## C10H30N4NiO6 (P-1)
r2SCAN+rVV10 results
300 K effective density of valence-band states N_V: 9.1e+20 per cm³
energy separation to the next valence band of the same spin: 0.73 eV
separation of the valence-band edges of the two spin channels: 0.85 eV

## monoclinic Mo3CrRh6 intermetallic (#11)
r2SCAN meta-GGA results
Mo 4d projected DOS at the Fermi level (states/eV per Mo atom): 0.71
Cr 3d projected DOS at the Fermi level (states/eV per Cr atom): 0.75
Rh 4d projected DOS at the Fermi level (states/eV per Rh atom): 0.55

## monoclinic LaNiO6Te (#5), absolute temperature 300 K
r2SCAN+U results
cubic-to-harmonic force ratio in percent at classical thermal displacements: 14
percentage share of four-phonon interactions in the scattering of heat-conducting phonons: 4
percentage of κ_lat carried by phonon coherences: 3

## Mg3NiO4 (Pm-3m), at 300 K
r2SCAN+U results
cubic-to-harmonic force ratio in percent at classical thermal displacements: 15
percentage share of four-phonon interactions in the scattering of heat-conducting phonons: 6
percentage of κ_lat carried by phonon coherences: 2

## hexagonal MgCu2Ga intermetallic (#194)
r2SCAN meta-GGA results
G-modulus: 59.0 GPa
tensile modulus: 147 GPa
Poisson's ratio: 0.25
density: 6.26 g cm⁻³
inverse volume compressibility: 95.9 GPa
Ranganathan–Ostoja-Starzewski anisotropy index: 0.10

## tetragonal Mg5AuIn intermetallic (#123)
r2SCAN meta-GGA results
C11: 103 GPa
C12: 17.7 GPa
C13: 41.5 GPa
C33: 70.6 GPa
C44: 42.1 GPa
C66: 24.8 GPa

## rhombohedral lead zinc fluoride (PbZnF6) (#148), electrons
r2SCAN + spin-orbit coupling results
maximum PF/τ at 300 K: 3.3 ×10¹⁰ W/(m K² s)
maximum PF/τ at 600 K: 9.1 ×10¹⁰ W/(m K² s)
maximum PF/τ at 900 K: 16 ×10¹⁰ W/(m K² s)

## monoclinic nickel zinc boride (Ni3ZnB2) (#12)
r2SCAN+DMFT at 600 K with a fixed double counting results
share of the density of states projected onto magnetic ions at the poorer gap edge in dynamical mean-field theory (0 if there is no gap or a wide band sets it): 0.00 %